First-principles data

Formula & Symmetry & Case & Theory & Isomer shift against Ir metal (Ir) [mm/s] \\
\hline
BaLaIr4Ge4 & P4/mmm & 193Ir nuclear gamma resonance (NGR) spectrum & r2SCAN meta-GGA & -0.65 \\
Ir2AgZn9 & P4/mmm & 193Ir nuclear gamma resonance (NGR) spectrum & r2SCAN meta-GGA & -0.80 \\
La3IrZn & Fmmm & 193Ir nuclear gamma resonance (NGR) spectrum & r2SCAN meta-GGA & 2.22 \\
NiIrCu2 & C2/m & 193Ir nuclear gamma resonance (NGR) spectrum & r2SCAN meta-GGA & 0.83 \\
Ca2IrAl3 & R-3m & 193Ir Mössbauer spectrum & r2SCAN meta-GGA & 0.20 \\
Mg2Ir3Sn & R-3m & 193Ir nuclear gamma resonance (NGR) spectrum & r2SCAN meta-GGA & 0.02 \\
CaInIrO6 & P-31c & 193Ir nuclear gamma resonance (NGR) spectrum & r2SCAN meta-GGA & 1.60 \\
LaIr3Si7 & R-3c & 193Ir Mössbauer spectrum & r2SCAN meta-GGA & 0.33 \\
ScIr2Ga & P4/mmm & 193Ir nuclear gamma resonance (NGR) spectrum & r2SCAN meta-GGA & -0.18 \\
IrPtZn4Si2 & P-6m2 & 193Ir nuclear gamma resonance (NGR) spectrum & r2SCAN meta-GGA & 0.36 \\
HfRhIrGa & I-4m2 & 193Ir nuclear gamma resonance (NGR) spectrum & r2SCAN meta-GGA & 0.23 \\
NiRu4Ir & Amm2 & 193Ir nuclear gamma resonance (NGR) spectrum & r2SCAN meta-GGA & 1.06 \\